Calculated properties

compound & space group & theory & remark & result \\
\hline
SbAlP$_{2}$ & R3m, No. 160 & SCAN & - & cell volume (hexagonal axes) 315.4 Å³; number of atoms in the cell 12 \\
ZnSn$_{2}$N & P6$_{3}$/mmc, No. 194 & r²SCAN+SOC & - & unit-cell volume (8 atoms) 142.9 Å³ \\
SeCl$_{3}$AsF$_{6}$ & P2$_{1}$/c, No. 14 & r²SCAN+rVV10 & - & cell volume V (44 atoms) 796.0 Å³; volume per atom 18.09 Å³ \\
ZnHgSeTe & R3m & PBEsol & - & conventional cell volume (hexagonal axes) 340.2 Å³; number of formula units Z 3 \\
R-niobium(V) oxide & C2/m, No. 12 & rVV10 & - & cell volume V (14 atoms) 201.8 Å³; volume per atom 14.41 Å³ \\
Zr$_{4}$Sn$_{3}$HfN$_{2}$ & Fmmm, No. 69 & PBEsol & - & conventional cell volume 757.8 Å³; number of atoms in the cell 40 \\
NbOTe & P4/nmm, No. 129 & r²SCAN+rVV10 & - & conventional cell volume 112.0 Å³; number of atoms in the cell 6 \\
magnesium titanate & C2/m, No. 12 & PBE & - & cell volume 236.6 Å³; number of atoms in the cell 20 \\
SnZrS$_{4}$ & P$\bar{3}$m1, No. 164 & PBE+D3(BJ) & - & volume of the conventional unit cell (Z = 1) 132.7 Å³ \\
delta-Ni$_{2}$Al$_{3}$ & - & r²SCAN+rVV10 & - & cell volume V (5 atoms) 67.21 Å³ \\
ordered In$_{0.5}$Ga$_{0.25}$Al$_{0.25}$Sb$_{0.75}$As$_{0.25}$ & P1 & PET-MAD-S 1.6 (machine-learned potential) & - & cell volume V 241.6 Å³; number of atoms in the cell 8 \\
Al$_{5}$NiMoTi & Pmm2, No. 25 & PBEsol & - & volume of the unit cell 115.7 Å³; number of atoms in the cell 8 \\
Fe$_{3}$Cr$_{3}$Ge$_{2}$ & R32, No. 155 & PBEsol & - & unit cell volume (hexagonal axes, Z = 3) 272.6 Å³; volume per atom 11.36 Å³ \\
α-tungsten(VI) oxide & P4/nmm, No. 129 & r2SCAN & - & cell volume V 111.5 Å³; number of atoms in the cell 8 \\
TaNb6Rh & Amm2 & r2SCAN & - & unit cell volume 278.1 Å³; number of atoms in the cell 16 \\
MnRb$_{2}$Br$_{4}$ & I4/mmm, No. 139 & PBEsol & not the ground state & volume of the unit cell (14 atoms) 466.4 Å³ \\